## B2AsP (space group P-4m2)
r2SCAN results
me* (DOS): 1.1 m₀
Nc at 300 K: 2.9e+19 cm^-3
energy separation to the next conduction band: 0.20 eV
effective mass (holes): 0.31 m₀
m*_DOS,h: 0.70 m₀
effective DOS Nv (T = 300 K): 1.5e+19 cm^-3

## monoclinic C14H20Br2O2 (space group P21/c)
r2SCAN+rVV10 results
me* (DOS): 7.2 m₀
Nc at 300 K: 4.8e+20 cm^-3
energy separation to the next conduction band: 0.00 eV
effective mass (holes): 3.4 m₀
m*_DOS,h: 5.7 m₀
effective DOS Nv (T = 300 K): 3.4e+20 cm^-3

## ZnNpO4 (space group Cmmm)
r2SCAN results
me* (DOS): 4.7 m₀
Nc at 300 K: 2.6e+20 cm^-3
CB1–CB2 separation within the CBM spin channel: 0.09 eV
effective mass (holes): 28 m₀
m*_DOS,h: 18 m₀
effective DOS Nv (T = 300 K): 2e+21 cm^-3

## orthorhombic RbCd2F5 (space group Immm)
r2SCAN results
me* (DOS): 0.48 m₀
Nc at 300 K: 8.2e+18 cm^-3
energy separation to the next conduction band: 3.97 eV
effective mass (holes): 9.9 m₀
m*_DOS,h: 24 m₀
effective DOS Nv (T = 300 K): 3e+21 cm^-3

## trigonal NaPuCl6 (space group P-31m)
r2SCAN+rVV10 results
me* (DOS): 12 m₀
Nc at 300 K: 1.1e+21 cm^-3
CB1–CB2 separation within the CBM spin channel: 0.24 eV
effective mass (holes): 12 m₀
m*_DOS,h: 9.7 m₀
effective DOS Nv (T = 300 K): 7.6e+20 cm^-3

## tetragonal LiPrTiO4 (space group P4/nmm)
r2SCAN results
me* (DOS): 2.4 m₀
Nc at 300 K: 9.6e+19 cm^-3
energy separation to the next conduction band: 0.00 eV
effective mass (holes): 2.6 m₀
m*_DOS,h: 6.0 m₀
effective DOS Nv (T = 300 K): 3.7e+20 cm^-3

## orthorhombic In2IrO6 (space group Pnnm)
r2SCAN results
me* (DOS): 4.3 m₀
Nc at 300 K: 2.3e+20 cm^-3
CB1–CB2 separation within the CBM spin channel: 0.00 eV
effective mass (holes): 7.6 m₀
m*_DOS,h: 5.7 m₀
effective DOS Nv (T = 300 K): 3.4e+20 cm^-3

## LaYIn2Se4 (space group P2/m)
r2SCAN+rVV10 results
me* (DOS): 0.93 m₀
Nc at 300 K: 2.2e+19 cm^-3
energy separation to the next conduction band: 0.17 eV
effective mass (holes): 0.28 m₀
m*_DOS,h: 0.29 m₀
effective DOS Nv (T = 300 K): 4e+18 cm^-3

## monoclinic K3SbCl7 (space group Cm)
r2SCAN+rVV10 results
me* (DOS): 6.0 m₀
Nc at 300 K: 3.7e+20 cm^-3
CB1–CB2 separation within the CBM spin channel: 3.50 eV
effective mass (holes): 21 m₀
m*_DOS,h: 11 m₀
effective DOS Nv (T = 300 K): 8.6e+20 cm^-3

## monoclinic SrNbSi2O7 (space group C2)
r2SCAN results
me* (DOS): 3.6 m₀
Nc at 300 K: 1.7e+20 cm^-3
CB1–CB2 separation within the CBM spin channel: 0.16 eV
energy separation to the opposite-spin conduction band minimum: 0.49 eV
effective mass (holes): 21 m₀
m*_DOS,h: 14 m₀

## tetragonal Cs2Mg2SbAs (space group P4mm)
r2SCAN+rVV10 results
me* (DOS): 0.45 m₀
Nc at 300 K: 7.5e+18 cm^-3
energy separation to the next conduction band: 0.40 eV
effective mass (holes): 0.67 m₀
m*_DOS,h: 1.9 m₀
effective DOS Nv (T = 300 K): 6.6e+19 cm^-3

## monoclinic Fe3(PO4)2(OH)2 (space group P21/c)
r2SCAN+U results
me* (DOS): 18 m₀
Nc at 300 K: 2e+21 cm^-3
CB1–CB2 separation within the CBM spin channel: 0.01 eV
m*_DOS,h: 21 m₀
effective DOS Nv (T = 300 K): 2.4e+21 cm^-3
E(VB) − E(VB−1) in the spin channel of the valence-band maximum: 1.07 eV

## LiCaAcSe3 (space group P21/m)
r2SCAN+rVV10 results
me* (DOS): 0.87 m₀
Nc at 300 K: 2e+19 cm^-3
energy separation to the next conduction band: 0.27 eV
effective mass (holes): 0.98 m₀
m*_DOS,h: 1.2 m₀
effective DOS Nv (T = 300 K): 3.2e+19 cm^-3

## monoclinic K3BrF6 (space group P21/c)
r2SCAN results
me* (DOS): 23 m₀
Nc at 300 K: 2.8e+21 cm^-3
energy separation to the next conduction band: 0.00 eV
effective mass (holes): 44 m₀
m*_DOS,h: 23 m₀
effective DOS Nv (T = 300 K): 2.7e+21 cm^-3

## rhombohedral CsRb(BH4)2 (space group R-3m)
r2SCAN results
me* (DOS): 1.3 m₀
Nc at 300 K: 3.9e+19 cm^-3
energy separation to the next conduction band: 1.61 eV
effective mass (holes): 4.8 m₀
m*_DOS,h: 7.2 m₀
effective DOS Nv (T = 300 K): 4.9e+20 cm^-3

## Rb2RhS2 (space group Immm)
r2SCAN+rVV10 results
me* (DOS): 2.7 m₀
Nc at 300 K: 1.1e+20 cm^-3
CB1–CB2 separation within the CBM spin channel: 0.11 eV
effective mass (holes): 2.3 m₀
m*_DOS,h: 7.5 m₀
effective DOS Nv (T = 300 K): 5.2e+20 cm^-3

## Na3Sr2WO6 (space group C2/m)
r2SCAN+U results
me* (DOS): 4.9 m₀
Nc at 300 K: 2.7e+20 cm^-3
CB1–CB2 separation within the CBM spin channel: 0.10 eV
effective mass (holes): 25 m₀
m*_DOS,h: 14 m₀
effective DOS Nv (T = 300 K): 1.3e+21 cm^-3

## monoclinic FeInAlF6 (space group C2)
r2SCAN+U results
me* (DOS): 1.0 m₀
Nc at 300 K: 2.5e+19 cm^-3
CB1–CB2 separation within the CBM spin channel: 0.27 eV
energy separation to the opposite-spin conduction band minimum: 0.16 eV
m*_DOS,h: 27 m₀
effective DOS Nv (T = 300 K): 3.4e+21 cm^-3

## rhombohedral Bi6SiTe10 (space group R-3m)
r2SCAN+rVV10 results
me* (DOS): 0.65 m₀
Nc at 300 K: 1.3e+19 cm^-3
energy separation to the next conduction band: 0.00 eV
effective mass (holes): 0.59 m₀
m*_DOS,h: 0.64 m₀
effective DOS Nv (T = 300 K): 1.3e+19 cm^-3

## CsK2Ga9 (space group I-4m2)
r2SCAN results
me* (DOS): 0.84 m₀
Nc at 300 K: 1.9e+19 cm^-3
energy separation to the next conduction band: 0.60 eV
effective mass (holes): 0.25 m₀
m*_DOS,h: 2.6 m₀
effective DOS Nv (T = 300 K): 1.1e+20 cm^-3

## orthorhombic YSbTe (space group Pnma)
r2SCAN+rVV10 results
me* (DOS): 0.46 m₀
Nc at 300 K: 7.8e+18 cm^-3
energy separation to the next conduction band: 0.51 eV
effective mass (holes): 0.35 m₀
m*_DOS,h: 0.80 m₀
effective DOS Nv (T = 300 K): 1.8e+19 cm^-3

## rhombohedral TlIO3 (space group R3m)
r2SCAN results
me* (DOS): 0.94 m₀
Nc at 300 K: 2.3e+19 cm^-3
energy separation to the next conduction band: 0.00 eV
effective mass (holes): 1.7 m₀
m*_DOS,h: 1.9 m₀
effective DOS Nv (T = 300 K): 6.7e+19 cm^-3

## monoclinic ZrSnGe2O7 (space group C2)
r2SCAN results
me* (DOS): 5.3 m₀
Nc at 300 K: 3e+20 cm^-3
energy separation to the next conduction band: 0.41 eV
effective mass (holes): 2.5 m₀
m*_DOS,h: 5.3 m₀
effective DOS Nv (T = 300 K): 3e+20 cm^-3

## monoclinic Rb2Ho2HfS6 (space group C2/m)
r2SCAN+rVV10 results
me* (DOS): 0.93 m₀
Nc at 300 K: 2.2e+19 cm^-3
energy separation to the next conduction band: 0.46 eV
effective mass (holes): 0.83 m₀
m*_DOS,h: 1.9 m₀
effective DOS Nv (T = 300 K): 6.4e+19 cm^-3

## trigonal Rb3HgMn2Br9 (space group P-3m1)
r2SCAN+U+rVV10 results
me* (DOS): 0.25 m₀
Nc at 300 K: 3.1e+18 cm^-3
CB1–CB2 separation within the CBM spin channel: 2.67 eV
effective mass (holes): 1.8 m₀
m*_DOS,h: 5.8 m₀
effective DOS Nv (T = 300 K): 3.5e+20 cm^-3

## rhombohedral Co2Ti3P6TeO24 (space group R3)
r2SCAN+U results
me* (DOS): 12 m₀
Nc at 300 K: 1.1e+21 cm^-3
CB1–CB2 separation within the CBM spin channel: 0.19 eV
energy separation to the opposite-spin conduction band minimum: 0.18 eV
m*_DOS,h: 18 m₀
effective DOS Nv (T = 300 K): 1.9e+21 cm^-3

## orthorhombic NaOH (space group Pbcm)
r2SCAN results
me* (DOS): 0.46 m₀
Nc at 300 K: 7.8e+18 cm^-3
energy separation to the next conduction band: 2.61 eV
effective mass (holes): 1.9 m₀
m*_DOS,h: 2.9 m₀
effective DOS Nv (T = 300 K): 1.2e+20 cm^-3

## monoclinic LiSnF5 (space group C2/c)
r2SCAN results
me* (DOS): 0.83 m₀
Nc at 300 K: 1.9e+19 cm^-3
energy separation to the next conduction band: 2.12 eV
effective mass (holes): 15 m₀
m*_DOS,h: 12 m₀
effective DOS Nv (T = 300 K): 1.1e+21 cm^-3

## triclinic (NH4)2Co[B6O7(OH)6]2·4H2O (space group P-1)
r2SCAN+U+rVV10 results
me* (DOS): 15 m₀
Nc at 300 K: 1.5e+21 cm^-3
CB1–CB2 separation within the CBM spin channel: 1.05 eV
energy separation to the opposite-spin conduction band minimum: 1.21 eV
m*_DOS,h: 15 m₀
effective DOS Nv (T = 300 K): 1.4e+21 cm^-3

## monoclinic C12H15NO (space group P21)
r2SCAN+rVV10 results
me* (DOS): 14 m₀
Nc at 300 K: 1.3e+21 cm^-3
energy separation to the next conduction band: 0.04 eV
effective mass (holes): 6.4 m₀
m*_DOS,h: 10 m₀
effective DOS Nv (T = 300 K): 8.1e+20 cm^-3

## triclinic Y3TaO7 (space group P-1)
r2SCAN results
me* (DOS): 3.4 m₀
Nc at 300 K: 1.6e+20 cm^-3
energy separation to the next conduction band: 0.14 eV
effective mass (holes): 3.7 m₀
m*_DOS,h: 5.7 m₀
effective DOS Nv (T = 300 K): 3.4e+20 cm^-3

## TlAc2PaS6 (space group R3)
r2SCAN+rVV10 results
me* (DOS): 22 m₀
Nc at 300 K: 2.6e+21 cm^-3
energy separation to the next conduction band: 0.17 eV
effective mass (holes): 1.7 m₀
m*_DOS,h: 2.4 m₀
effective DOS Nv (T = 300 K): 9.5e+19 cm^-3